Fm-3m Pt(110) on Pbcn Mo2C(101) was studied in r2SCAN+rVV10, where its ideal work of separation (W_sep) equals 5.31 J m⁻², its shortest film–substrate distance equals 2.10 Å and its contact potential difference V_CPD equals 1.43 eV. Within r2SCAN+rVV10, rhombohedral KYS2(0001) with a hexagonal Zr5Ge3(0001) overlayer (remark: this method failed a lab check: work of separation) is found to have an ideal work of separation (W_sep) of 0.96 J m⁻². hexagonal YCuO2(11-22) with a cubic InAs(100) overlayer was studied in r2SCAN+rVV10, where its ideal work of separation (W_sep) equals 0.91 J m⁻², its shortest film–substrate distance equals 2.21 Å and its interfacial dipole shift equals 0.97 eV. Within r2SCAN+rVV10, Ibam SiSe2(010) on Fm-3m ZrO2(110) is found to have an ideal work of separation (W_sep) of 0.328 J m⁻², a shortest film–substrate distance of 2.87 Å and an interfacial dipole shift of -0.416 eV. cubic VN(100) with a cubic V3Ge(100) overlayer was studied in r2SCAN+rVV10, where its ideal work of separation (W_sep) equals 3.08 J m⁻², its shortest film–substrate distance equals 1.88 Å and its contact potential difference V_CPD equals -0.0959 eV. Within r2SCAN+rVV10, the LaScO3(100)–Pd(111) interface (remark: this method failed a lab check: a work of adhesion's change between two substrates) is found to have a separation work of 1.45 J m⁻², a W_adh (upper limit 2 × metal surface energy) of 1.45 J m⁻² and a wetting angle of 103 deg. rhombohedral Bi2GeTe4(0001) with a cubic YH2(111) overlayer was studied in r2SCAN+rVV10 (remark: this method failed a lab check: work of separation), where its ideal work of separation (W_sep) equals 1.00 J m⁻². tetragonal InGaP2(112) [zincblende (110)] with a cubic ScAuSn(110) overlayer was studied in r2SCAN+rVV10, where its ideal work of separation (W_sep) equals 1.53 J m⁻², its shortest film–substrate distance equals 2.51 Å and its interfacial dipole shift equals -0.299 eV. Within r2SCAN+rVV10, cubic Bi2Sn2O7(110) with an orthorhombic NiGe(101) overlayer (remark: this method failed a lab check: work of separation) is found to have an ideal work of separation (W_sep) of 1.05 J m⁻². Within r2SCAN+rVV10, hexagonal PbI2(0001) with a β-ZrMo2O8(20-1) overlayer is found to have an ideal work of separation (W_sep) of 0.262 J m⁻², a shortest film–substrate distance of 2.54 Å and an interfacial dipole shift of 0.363 eV. tetragonal Dy2O2Te(101) with a hexagonal ZrB2(11-20) overlayer was studied in r2SCAN+rVV10 (remark: this method failed a lab check: work of separation), where its ideal work of separation (W_sep) equals 1.61 J m⁻². cubic CoAl(110) with a hexagonal MoP(0001) overlayer was studied in r2SCAN+rVV10, where its ideal work of separation (W_sep) equals 4.71 J m⁻², its shortest film–substrate distance equals 2.29 Å and its contact potential difference V_CPD equals -0.75 eV. Within r2SCAN+rVV10, Bi(0001) on Nb2O5(100) (B-type pentoxide structure) (remark: this method failed a lab check: a work of adhesion's change between two substrates) is found to have a separation work of 0.34 J m⁻², a W_adh (upper limit 2 × metal surface energy) of 0.34 J m⁻² and a wetting angle of 84 deg. cubic ScAuSn(110) with an orthorhombic InBr(110) overlayer was studied in r2SCAN+rVV10, where its ideal work of separation (W_sep) equals 1.31 J m⁻², its shortest film–substrate distance equals 2.68 Å and its interfacial dipole shift equals -0.42 eV. the baddeleyite-structured HfO2(111)–Ru(0001) interface was studied in r2SCAN+rVV10 (remark: this method failed a lab check: a work of adhesion's change between two substrates), where its separation work equals 1.48 J m⁻², its W_adh (upper limit 2 × metal surface energy) equals 1.48 J m⁻² and its wetting angle equals 123 deg. trigonal AgScSe2(10-10) with an orthorhombic AlInN2(110) [wurtzite (10-10)] overlayer was studied in r2SCAN+rVV10, where its ideal work of separation (W_sep) equals 1.29 J m⁻², its shortest film–substrate distance equals 1.91 Å and its interfacial dipole shift equals -1.21 eV. the ZrSiO4(100)–Zn(0001) interface was studied in r2SCAN+rVV10 (remark: this method failed a lab check: a work of adhesion's change between two substrates), where its separation work equals 0.53 J m⁻², its W_adh (upper limit 2 × metal surface energy) equals 0.53 J m⁻² and its wetting angle equals 95 deg. Within r2SCAN+rVV10, C2/m NbTe2(20-1) on Fm-3m Cu(111), fit 4 is found to have an ideal work of separation (W_sep) of 1.27 J m⁻², a shortest film–substrate distance of 2.49 Å and a contact potential difference V_CPD of 0.0541 eV. Within r2SCAN+rVV10, rhombohedral InSe(0001) with a TaN(10-10) [P-6m2] overlayer (remark: this method failed a lab check: work of separation) is found to have an ideal work of separation (W_sep) of 0.32 J m⁻². TiO2(101) [P42/mnm] with a Cu3Au-type NbIr3(111) overlayer was studied in r2SCAN+rVV10 (remark: this method failed a lab check: work of separation), where its ideal work of separation (W_sep) equals 2.26 J m⁻². orthorhombic GdAlO3(100) with a cubic Ar(110) overlayer was studied in r2SCAN+rVV10, where its ideal work of separation (W_sep) equals 0.22 J m⁻², its shortest film–substrate distance equals 3.12 Å and its interfacial dipole shift equals -0.56 eV. P63/mmc Mg(0001) on Pm-3m NdHg(110) was studied in r2SCAN+rVV10, where its ideal work of separation (W_sep) equals 1.45 J m⁻², its shortest film–substrate distance equals 2.82 Å and its contact potential difference V_CPD equals 0.369 eV. Within r2SCAN+rVV10, rhombohedral Al2O3(0001) with a trigonal CaZn2As2(0001) overlayer is found to have an ideal work of separation (W_sep) of 1.06 J m⁻², a shortest film–substrate distance of 2.05 Å and an interfacial dipole shift of 0.29 eV. I41/a SrWO4(001) on Pm-3m SrTiO3(100) was studied in r2SCAN+rVV10, where its ideal work of separation (W_sep) equals 1.26 J m⁻², its shortest film–substrate distance equals 2.17 Å and its interfacial dipole shift equals -0.828 eV. B1 NdS(100) with a hexagonal MoN(10-10) overlayer was studied in r2SCAN+rVV10, where its ideal work of separation (W_sep) equals 1.90 J m⁻² and its shortest film–substrate distance equals 2.53 Å. tetragonal Ta2B(001) with a hexagonal Hf(0001) overlayer, lattice match 3 was studied in r2SCAN+rVV10, where its ideal work of separation (W_sep) equals 4.75 J m⁻², its shortest film–substrate distance equals 2.47 Å and its contact potential difference V_CPD equals -0.898 eV. cubic Li2S(111) with an orthorhombic Ag3Sn(100) overlayer was studied in r2SCAN+rVV10 (remark: this method failed a lab check: work of separation), where its ideal work of separation (W_sep) equals 0.438 J m⁻². the Ta-terminated tungsten carbide-structured TaN(0001)–K(110) interface was studied in r2SCAN+rVV10, where its separation work equals 1.33 J m⁻², its W_adh (upper limit 2 × metal surface energy) equals 0.265 J m⁻², its wetting angle equals 0 deg and its equilibrium interfacial distance d0 equals 3.22 Å. Within r2SCAN+rVV10, hexagonal Pt2B(0001) with a face-centered cubic Pd(111) overlayer is found to have an ideal work of separation (W_sep) of 3.83 J m⁻², a shortest film–substrate distance of 2.56 Å and a contact potential difference V_CPD of -0.154 eV. Within r2SCAN+rVV10, tetragonal TaO2(110) with a tetragonal ZrS(001) overlayer is found to have an ideal work of separation (W_sep) of 0.98 J m⁻² and a shortest film–substrate distance of 2.11 Å. Within r2SCAN+rVV10, the CaSnO3(001)–Pd(001) interface (remark: this method failed a lab check: a work of adhesion's change between two substrates) is found to have a separation work of 1.65 J m⁻², a W_adh (upper limit 2 × metal surface energy) of 1.65 J m⁻² and a wetting angle of 102 deg. Within r2SCAN+rVV10, CrB-type NiB(010) with a trigonal Sb2Te(0001) overlayer, lattice match 3 is found to have an ideal work of separation (W_sep) of 0.993 J m⁻², a shortest film–substrate distance of 2.49 Å and a contact potential difference V_CPD of -0.988 eV.